First-principles data

Task: estimate the r2SCAN+rVV10 result for Rb$_{2}$AgHCl$_{6}$ in #14.
Answer: Rb-site V$_{zz}$ 2.54 ×10²¹ V/m², (V$_{xx}$ − V$_{yy}$)/V$_{zz}$ at the Rb site 0.46, Rb quadrupolar coupling constant C$_{Q}$ (absolute value) 8.19 MHz, maximum rubidium nuclear quadrupole resonance (NQR) frequency 4.24 MHz, Ag-site V$_{zz}$ -3.59 ×10²¹ V/m² and (V$_{xx}$ − V$_{yy}$)/V$_{zz}$ at the Ag site 0.37

Q: What does r2SCAN give for NaRh$_{2}$(P$_{2}$O$_{7}$)$_{2}$ in #2?
A: The Na-site V$_{zz}$ is -1.82 ×10²¹ V/m², the (V$_{xx}$ − V$_{yy}$)/V$_{zz}$ at the Na site is 0.37, the Na quadrupolar coupling constant C$_{Q}$ (absolute value) is 4.58 MHz and the maximum sodium nuclear quadrupole resonance (NQR) frequency is 2.34 MHz.

Task: estimate the r2SCAN+rVV10 result for CaHgCl$_{2}$ in #166.
Answer: Ca-site V$_{zz}$ 1.09 ×10²¹ V/m², (V$_{xx}$ − V$_{yy}$)/V$_{zz}$ at the Ca site 0.00, Ca quadrupolar coupling constant C$_{Q}$ (absolute value) 1.07 MHz, maximum calcium nuclear quadrupole resonance (NQR) frequency 0.230 MHz, Cl-site V$_{zz}$ -1.21 ×10²¹ V/m² and (V$_{xx}$ − V$_{yy}$)/V$_{zz}$ at the Cl site 0.00

Q: What does r2SCAN give for LiPt$_{7}$ in #225?
A: The Li-site V$_{zz}$ is 0.00 ×10²¹ V/m².

Task: estimate the r2SCAN+rVV10 result for FrAg$_{3}$S$_{2}$ in #164.
Answer: Fr-site V$_{zz}$ 17.0 ×10²¹ V/m², (V$_{xx}$ − V$_{yy}$)/V$_{zz}$ at the Fr site 0.00, Ag-site V$_{zz}$ -20.3 ×10²¹ V/m², (V$_{xx}$ − V$_{yy}$)/V$_{zz}$ at the Ag site 0.08, S-site V$_{zz}$ 4.09 ×10²¹ V/m² and (V$_{xx}$ − V$_{yy}$)/V$_{zz}$ at the S site 0.00

Task: estimate the r2SCAN result for CaCuGe$_{3}$ in #12.
Answer: Ca-site V$_{zz}$ -0.55 ×10²¹ V/m², (V$_{xx}$ − V$_{yy}$)/V$_{zz}$ at the Ca site 0.38, Ca quadrupolar coupling constant C$_{Q}$ (absolute value) 0.539 MHz, maximum calcium nuclear quadrupole resonance (NQR) frequency 0.114 MHz, Cu-site V$_{zz}$ -2.62 ×10²¹ V/m² and (V$_{xx}$ − V$_{yy}$)/V$_{zz}$ at the Cu site 0.20

Q: What does r2SCAN+rVV10 give for CsSnSbI$_{6}$ in #149?
A: The Cs-site V$_{zz}$ is -1.44 ×10²¹ V/m², the (V$_{xx}$ − V$_{yy}$)/V$_{zz}$ at the Cs site is 0.00, the Cs quadrupolar coupling constant C$_{Q}$ (absolute value) is 0.120 MHz, the maximum cesium nuclear quadrupole resonance (NQR) frequency is 0.026 MHz, the Sn-site V$_{zz}$ is -0.54 ×10²¹ V/m² and the (V$_{xx}$ − V$_{yy}$)/V$_{zz}$ at the Sn site is 0.00.

Q: What does r2SCAN give for MgSc$_{8}$S$_{4}$ in #87?
A: The Mg-site V$_{zz}$ is -0.29 ×10²¹ V/m², the (V$_{xx}$ − V$_{yy}$)/V$_{zz}$ at the Mg site is 0.00, the Mg quadrupolar coupling constant C$_{Q}$ (absolute value) is 1.39 MHz, the maximum magnesium nuclear quadrupole resonance (NQR) frequency is 0.416 MHz, the S-site V$_{zz}$ is 0.98 ×10²¹ V/m² and the (V$_{xx}$ − V$_{yy}$)/V$_{zz}$ at the S site is 0.32.

Q: What does r2SCAN give for CaPdAg$_{3}$ in #11?
A: The Ca-site V$_{zz}$ is -1.10 ×10²¹ V/m², the (V$_{xx}$ − V$_{yy}$)/V$_{zz}$ at the Ca site is 0.49, the Ca quadrupolar coupling constant C$_{Q}$ (absolute value) is 1.09 MHz, the maximum calcium nuclear quadrupole resonance (NQR) frequency is 0.228 MHz, the Pd-site V$_{zz}$ is -3.71 ×10²¹ V/m² and the (V$_{xx}$ − V$_{yy}$)/V$_{zz}$ at the Pd site is 0.56.

Q: What does r2SCAN give for NbV$_{5}$Mn$_{6}$ in #65?
A: The Nb-site V$_{zz}$ is 0.38 ×10²¹ V/m², the (V$_{xx}$ − V$_{yy}$)/V$_{zz}$ at the Nb site is 0.88, the Nb quadrupolar coupling constant C$_{Q}$ (absolute value) is 2.95 MHz and the maximum niobium nuclear quadrupole resonance (NQR) frequency is 0.459 MHz.

Q: What does r2SCAN give for ScHfAu2 in P4/mmm?
A: The Sc-site V$_{zz}$ is 1.05 ×10²¹ V/m², the (V$_{xx}$ − V$_{yy}$)/V$_{zz}$ at the Sc site is 0.00, the Sc quadrupolar coupling constant C$_{Q}$ (absolute value) is 5.57 MHz, the maximum scandium nuclear quadrupole resonance (NQR) frequency is 1.19 MHz, the Hf-site V$_{zz}$ is -5.93 ×10²¹ V/m² and the (V$_{xx}$ − V$_{yy}$)/V$_{zz}$ at the Hf site is 0.00.

Task: estimate the r2SCAN result for VRu$_{3}$Ga$_{2}$ in #123.
Answer: V-site V$_{zz}$ 2.05 ×10²¹ V/m², (V$_{xx}$ − V$_{yy}$)/V$_{zz}$ at the V site 0.00, V quadrupolar coupling constant C$_{Q}$ (absolute value) 2.58 MHz, maximum vanadium nuclear quadrupole resonance (NQR) frequency 0.553 MHz, Ga-site V$_{zz}$ -0.84 ×10²¹ V/m² and (V$_{xx}$ − V$_{yy}$)/V$_{zz}$ at the Ga site 0.00